With r2SCAN+rVV10, we obtain for thortveitite-type indium pyrosilicate a unit cell volume of 261.8 Å³, a number of atoms in the cell of 22 and a volume per atom of 11.90 Å³.
With PET-MAD-S 1.6 (machine-learned potential), we obtain for hexagonal titanium(IV) carbide (TiC) (P63mc) a unit cell volume of 96.87 Å³, a number of formula units Z of 4 and a volume per atom of 12.11 Å³.
With r2SCAN meta-GGA, we obtain for tetragonal Na2LiTaS4 (I-42m) a unit cell volume (Z = 2) of 344.5 Å³ and a volume per atom of 21.53 Å³.
Calculations on cubic Pt4Si3Ge5 (P-43m) with r2SCAN meta-GGA yield a unit cell volume of 208.0 Å³, a number of formula units Z of 1 and a volume per atom of 17.33 Å³.
Calculations on tetragonal LaAg2Si2 (I4/mmm) with GGA-PBEsol yield a unit cell volume of 190.9 Å³ and a number of atoms in the cell of 10.
Calculations on trigonal TaVC (P3m1) with optB86b-vdW yield a unit cell volume of 37.10 Å³, a number of formula units Z of 1 and a volume per atom of 12.37 Å³.
With mBEEF, we obtain for monoclinic TaNb5C3 (Cm) a unit cell volume of 246.9 Å³ and a number of formula units Z of 2.
Calculations on antifluorite Na2S (Fm-3m) with PET-MAD-S 1.6+D3(BJ) (machine-learned potential) yield a unit cell volume of 267.9 Å³ and a number of formula units Z of 4.
Calculations on rhombohedral Li2GeWS6 (R3) with PET-MAD-S 1.6 (machine-learned potential) yield a unit cell volume (hexagonal axes, 30 atoms) of 573.7 Å³.
Calculations on tetragonal YSc2InN (P4/mmm) with GGA-PBEsol yield a unit cell volume of 93.55 Å³, a number of formula units Z of 1 and a volume per atom of 18.71 Å³.
Calculations on orthorhombic PbGe2 (Imm2) with optB88-vdW yield a unit cell volume (12 atoms) of 364.3 Å³ and a volume per atom of 30.36 Å³.
With r2SCAN meta-GGA, we obtain for trigonal BaBi2O6 (P-31m) a unit cell volume (Z = 1) of 157.3 Å³ and a volume per atom of 17.48 Å³.
With GGA-PBEsol, we obtain for Zn5Cu4 (I4/mmm) a unit cell volume of 224.4 Å³ and a number of formula units Z of 2.
Calculations on rhombohedral Pt3O8 (R-3) with r2SCAN meta-GGA yield a unit cell volume (hexagonal axes, 33 atoms) of 350.3 Å³ and a volume per atom of 10.61 Å³.
Calculations on SrCuSb (P63/mmc) with r2SCAN meta-GGA yield a unit cell volume (6 atoms) of 156.6 Å³.
With HSE06 hybrid DFT, we obtain for Lu2TaO5(OH) (Pc) a unit cell volume (20 atoms) of 229.4 Å³ and a volume per atom of 11.47 Å³.